{"compound": "Zn3IrCa2Ge4", "space_group": "P-4m2, #115", "method": "DFT-r2SCAN", "imaginary part of the interband dielectric function at 0.5 eV": 63, "imaginary part of the interband dielectric function at 0.75 eV": 38, "imaginary part of the interband dielectric function at 1 eV": 36, "imaginary part of the interband dielectric function at 1.25 eV": 29, "imaginary part of the interband dielectric function at 1.5 eV": 17, "imaginary part of the interband dielectric function at 2 eV": 11}
{"compound": "RuCaO4", "space_group": "I41/amd, #141", "system": "-2% biaxial strain parallel to (001)", "method": "DFT-r2SCAN", "hole effective mass (harmonic mean over directions) [m0]": 3.033, "largest local spin magnetic moment μ_spin [μ_B]": 1.070, "energy relative to the unstrained structure [meV/atom]": 6.240, "mean in-plane normal stress in the tension-positive convention [GPa]": -3.216}
{"compound": "ReBaN3", "space_group": "Cmcm, #63", "method": "MS-PBEl", "mean atomic volume [Å3/atom]": 16.6}
{"compound": "AgCuSrSb2", "space_group": "I-4m2, #119", "method": "r2SCAN+rVV10", "imaginary part of the interband dielectric function at 3 eV": 13, "imaginary part of the interband dielectric function at 5 eV": 6.1}
{"compound": "CdAg8", "space_group": "I4/mmm, #139", "method": "PET-MAD-S 1.6 (machine-learned potential)", "remark": "without LO-TO splitting", "maximum zone-center phonon frequency (no LO-TO splitting) [1/cm]": 139}
{"compound": "Ag2CuAlO4", "space_group": "P2/m", "method": "r2SCAN+U", "hull distance [meV/atom]": 9, "ρ_calc [g cm⁻³]": 6.77}
{"compound": "Al6C3N2", "space_group": "R-3m, #166", "system": "C_Al center, Wyckoff 6c, x = 0, y = 0, z = 0.19, in the chemical potential limit that most favors the defect", "method": "r2SCAN with HSE06 band edges", "remark": "further charges may be stable", "defect formation energy E^f for a mid-gap Fermi level [eV]": 2.26}
{"compound": "SnNi4Sb12", "space_group": "Im-3, #204", "method": "DFT-r2SCAN", "ρ_calc [g cm⁻³]": 7.61, "decomposition energy (negative if stable) [meV/atom]": 74, "atomisation energy per atom [eV/atom]": 3.13, "D(E_F) [per eV per atom]": 0.55}
{"compound": "ordered Cs0.5Rb1.5S", "space_group": "P-4m2, #115", "method": "SevenNet-0 (machine-learned potential)", "bulk elastic modulus [GPa]": 15}
{"compound": "GdO2", "space_group": "C2/m, #12", "method": "DFT-r2SCAN", "mean net atomic charge of Gd from Bader analysis [e]": 2.16, "mean net atomic charge of O from Bader analysis [e]": -1.08}
{"compound": "ZnLu2O4", "space_group": "C2/m, #12", "system": "at a temperature of 300 K", "method": "DFT-r2SCAN", "median mean free path of heat carriers [nm]": 35, "median group velocity of heat-carrying phonons [km/s]": 2.7, "median τ of heat-carrying phonons [ps]": 12}
{"compound": "AuCuTeSe3", "space_group": "P21/m, #11", "system": "hole transport", "method": "r2SCAN with spin–orbit coupling", "remark": "The undoped crystal's own electrons and holes change the coefficient by 10 μV/K or more up to 10¹⁹ per cm³ at 300 K, up to 10²⁰ at 600 K and up to 10²⁰ at 900 K, and the second set's often at heavier doping and lower temperature too. Those values, of which some even have their sign reversed, hang on the gap, and on giving electrons and holes the same relaxation time. r2SCAN usually makes a gap too narrow. HSE06 gives these bands a gap of 0.37 eV", "Seebeck coefficient at 300 K and a carrier concentration of 1e+18 cm⁻³ [μV/K]": 22, "Seebeck coefficient at 300 K and a carrier concentration of 1e+19 cm⁻³ [μV/K]": 143, "Seebeck coefficient at 300 K and a carrier concentration of 1e+20 cm⁻³ [μV/K]": 90}
{"compound": "PuRb2O2Cl4", "space_group": "C2/m, #12", "method": "r2SCAN+U", "magnitude of the Pu spin magnetic moment with spin-orbit coupling [μ_B]": 1.51, "total spin moment M_spin with spin–orbit coupling (SOC) [μB per formula unit]": 1.88}
{"compound": "Nb4GaTe4Se4", "space_group": "F-43m, #216", "method": "r2SCAN+rVV10", "absolute value of eQV_zz/h at the niobium nucleus [MHz]": 36.6, "highest nuclear quadrupole resonance frequency of niobium [MHz]": 5.96, "V_zz(Te) [×10²¹ V/m²]": 25.1, "asymmetry parameter of the electric field gradient at Te": 0.03, "V_zz(Se) [×10²¹ V/m²]": -3.30, "asymmetry parameter of the electric field gradient at Se": 0.13}
{"compound": "TiN(100) covered by NbRh3(100)", "method": "r2SCAN+rVV10", "work of separation [J m-2]": 2.63, "closest atomic contact across the interface [Å]": 2.29, "work function difference (film minus the substrate) [eV]": 1.85}
{"compound": "GaInMgSe4", "space_group": "I-4, #82", "method": "DFT-r2SCAN", "Kurtz–Perry effective second-harmonic generation coefficient d_KP [pm/V]": 24.5, "maximum second-order NLO coefficient d for co-polarized fundamental and SH waves [pm/V]": 33.5, "Miller's delta [pm/V]": 0.188}